r2SCAN predicts that intermetallic YTiRh2 (P4/mmm, No. 123) has a V_zz(Rh) of -1.94 ×10²¹ V/m² and a η of the EFG at Rh of 0.00.
r2SCAN gives intermetallic La2IrZn3Ga4 (P-4m2, No. 115) a B_0 of 90 GPa.
r2SCAN+rVV10 predicts that cesium silver selenide (CsAgSe) (Cmcm, No. 63) has a m_h* along c of 0.66 m0 and a m_h* along a of 1.2 m0.
rev-vdW-DF2 predicts that yttrium hexaboride (Pm-3m, No. 221) has an E_f of -0.4 eV atom⁻¹.
PET-MAD-S 1.6 (machine-learned potential) gives Zn4Sb2S (I4/mmm, No. 139) a lowest Γ-point phonon frequency excluding acoustic modes (imaginary reported as negative) of -89.80 1/cm.
PBEsol predicts that niobium telluride (Nb3Te) (Pm-3n, No. 223) has a density of states N(E) averaged over approximately E_F ± 0.4 eV of 0.508 states/eV per atom, a Hill-averaged shear modulus G_H of 96.45 GPa, a modulus of elasticity (Hill average) of 246.2 GPa, a stiffness matrix element C11 of 330.0 GPa, a stiffness matrix element C12 of 110.1 GPa and a stiffness matrix element C44 of 88.37 GPa.
r2SCAN predicts that intermetallic LaPd3Ga9 (C2/m, No. 12) has a nearest-neighbour Pd–Ga distance of 2.62 Å, a first-neighbor distance r(Ga–Ga) of 2.63 Å and a nearest-neighbour La–Ga distance of 3.18 Å.
r2SCAN predicts that RbLuP2S6 (P-1, No. 2) has an average partial charge on rubidium by Bader partitioning of 0.84 e, an average partial charge on lutetium by Bader partitioning of 2.02 e, an average partial charge on phosphorus by Bader partitioning of 1.35 e and an average partial charge on sulfur by Bader partitioning of -0.93 e.